Calculated properties

Q: What does r2SCAN give for MoNi9Zn2 (P4/mmm, #123)?
A: The g(EF) is 0.50 per eV per atom.

Q: What does r2SCAN + SOC give for holes in Ca2SnS4 (Pnma, #62)?
A: The (PF/τ)_max (300 K) is 8.2 ×10¹⁰ W/(m K² s) and the (PF/τ)_max (600 K) is 18 ×10¹⁰ W/(m K² s).

Task: estimate the r2SCAN result for TaNbMoMn (F-43m).
Answer: total DOS at the Fermi energy calculated with SOC 0.38 per eV per atom

Task: estimate the r2SCAN result for the V_{Cu}^× defect in stannite Cu2HgSnSe4 (Cu-rich).
Answer: formation energy before relaxation 0.60 eV and change in net magnetisation 0.0 Bohr magnetons

Q: What does GLLB-SC give for calcite-type InBO3 (R-3c) (+2% uniaxial strain along [1-100])?
A: The CBM effective mass is 0.46 m_e.

Q: What does r2SCAN give for CoRuTe4 (P2_1/c, #14)?
A: The B0 is 84 GPa.

Q: What does HSE06 + SOC give for holes in HfS2 (Fd-3m)?
A: The S (600 K, doping 1e+18 cm⁻³) is 641 μV/K, the S (600 K, doping 1e+19 cm⁻³) is 444 μV/K, the S (600 K, doping 1e+20 cm⁻³) is 254 μV/K and the S (600 K, doping 1e+21 cm⁻³) is 112 μV/K.

Task: estimate the r2SCAN result for Y2VZnN (P4/mmm, #123).
Answer: rigidity modulus 68.9 GPa, Young's modulus 169 GPa, lateral contraction ratio ν 0.23, ρ 5.48 g/cm^3, bulk modulus of elasticity 101 GPa and AU 0.47

Task: estimate the HSE12 result for Ti substituting for Sc in Sc2In2AlN5 (R-3m) (1 in 8) (remark: doubtful: a missing or small moment may come from starting with too little spin, or none).
Answer: computed widest DOS gap near the Fermi level EF 2.284 eV, net spin magnetization integrated over the cell 0.000 Bohr magnetons and largest local magnetic moment (spin contribution) 0.000 Bohr magnetons

Q: What does r2SCAN give for Eu(SeO3)Cl (Pnma, #62) (remark: without LO-TO splitting)?
A: The highest phonon wavenumber at q = 0 (without LO–TO splitting) is 846 1/cm.

Task: estimate the CHGNet 0.3.0 (machine-learned potential) result for Ba3NbFe2O9 (P-3m1).
Answer: GH 50.39 GPa, Young's modulus (Voigt–Reuss–Hill average) 132.5 GPa, elastic constant C11 192.9 GPa, elastic constant C12 83.72 GPa, elastic constant C13 77.17 GPa and elastic constant C33 209.0 GPa

Task: estimate the r2SCAN result for Sc3Ag2Ga (P4/mmm).
Answer: L* value 74, CIELAB a* (+ red, − green) 3, b* 5 and C*ab 6

Task: estimate the r2SCAN result for LaPdGa5 (P4/mmm, #123).
Answer: Im ε_inter at ħω = 3 eV 11 and Im ε_inter at ħω = 5 eV 7.3

Task: estimate the r2SCAN result for AgAu3Al2 (C2/m, #12).
Answer: ⟨q_Bader⟩(Ag) 0.01 e, ⟨q_Bader⟩(Au) -1.21 e and ⟨q_Bader⟩(Al) 1.81 e

Task: estimate the the study of a defect (r2SCAN+rVV10, against HSE06's band edges) result for the Cu_{i} defect in monoclinic GaTe.
Answer: energy of formation of the defect with the Fermi energy at the gap centre, in the growth limit that favours it 1.53 eV and interstitial formation energy at mid-gap (elemental reference) 1.52 eV

Task: estimate the r2SCAN+rVV10 result for CuC10N4H4S4Cl2 (P-1, #2).
Answer: energy above the ground-state hull 293 meV per atom, cohesive energy 4.93 eV per atom and ρ 2.21 g/cm^3

Task: estimate the r2SCAN result for MoFeNi2 (I4/mmm, #139).
Answer: magnetic moment at the Mo site -0.51 Bohr magnetons, magnetic moment at the Fe site 2.70 Bohr magnetons and magnetic moment at the Ni site -0.14 Bohr magnetons

Q: What does PBEsol give for MgHf2Au3 (P4/mmm, #123) (at 10 GPa)?
A: The mean density of states in a window of roughly ±0.2 eV centred on EF is 0.686 states/eV per atom.

Q: What does rVV10 give for MnIrO4 (Pmc21)?
A: The formation energy is -1.2 eV per atom.

Q: What does r2SCAN + SOC give for holes in Ca3Ni7B2 (R-3m, #166) (remark: The undoped crystal's own electrons and holes change the coefficient by 10 μV/K or more up to 10²¹ per cm³ at 300 K, up to 10²¹ at 600 K and up to 10²¹ at 900 K, and the second set's often at heavier doping and lower temperature too. Those values, of which some even have their sign reversed, hang on the overlap, and on giving electrons and holes the same relaxation time. r2SCAN can close a real gap. HSE06 gives these bands no gap)?
A: The S (300 K, doping 1e+18 cm⁻³) is -20 μV/K, the S (300 K, doping 1e+19 cm⁻³) is -19 μV/K, the S (300 K, doping 1e+20 cm⁻³) is -18 μV/K and the S (300 K, doping 1e+21 cm⁻³) is 2 μV/K.

Task: estimate the r2SCAN result for Dy4Si3S12 (P2_1/c, #14).
Answer: mean Dy Bader volume 16.1 Å³, mean Si Bader volume 5.3 Å³ and mean S Bader volume 29.5 Å³

Task: estimate the r2SCAN result for AuIn3Sn2S8 (R3m, #160).
Answer: total DOS at the Fermi energy calculated with SOC 0.06 per eV per atom

Q: What does r2SCAN give for the (110) surface of Ba2Ti6O13 (C2/m)?
A: The surface formation energy is 1.0 J/m^2.

Task: estimate the PET-OMat-S+D3(BJ) (machine-learned potential) result for Mg4Zn2S3Te3 (P3m1, #156).
Answer: min. optical phonon freq. at Γ (imag. as negative) 19.37 1/cm